Simulation summary

rhombohedral ordered In<sub>0.4</sub>Al<sub>0.6</sub>N (R3m), at 20 GPa / DFT (PBEsol) (remark: doubtful) / mean electronic relative permittivity: 5.673 / long-wavelength refractive index (mean over directions): 2.382
monoclinic Ba<sub>2</sub>Bi<sub>2</sub>O<sub>2</sub>Te<sub>2</sub>S (C2/m) / DFT (PBEsol) (remark: doubtful) / mean electronic relative permittivity: 10.66 / long-wavelength refractive index (mean over directions): 3.266
monoclinic K<sub>2</sub>CaSn<sub>2</sub>S<sub>4</sub> (C2/m), +2.4% biaxial strain in the (100) plane / DFT (PBEsol) (remark: doubtful) / mean electronic relative permittivity: 5.762 / long-wavelength refractive index (mean over directions): 2.400
cubic ZnTlF<sub>3</sub> (Pm-3m) / r2SCAN meta-GGA / mean electronic relative permittivity: 3.286 / long-wavelength refractive index (mean over directions): 1.813 / birefringence (extraordinary less ordinary index): 0.000
orthorhombic B<sub>6</sub>NP<sub>5</sub> (Pmm2) / DFT (PBEsol) (remark: doubtful) / mean electronic relative permittivity: 9.148 / long-wavelength refractive index (mean over directions): 3.025
Be2SSe (I-42d) / PBEsol+D3(BJ)-ATM / mean electronic relative permittivity: 5.766 / long-wavelength refractive index (mean over directions): 2.401 / birefringence (extraordinary less ordinary index): 0.001
cubic magnesium polonide (F-43m) / DFT-LDA (remark: doubtful) / mean electronic relative permittivity: 7.132 / long-wavelength refractive index (mean over directions): 2.671
rhombohedral Zn<sub>3</sub>Al<sub>2</sub>Se<sub>6</sub> (R3) / DFT (PBEsol) / mean electronic relative permittivity: 6.713 / long-wavelength refractive index (mean over directions): 2.591 / birefringence (extraordinary less ordinary index): 0.039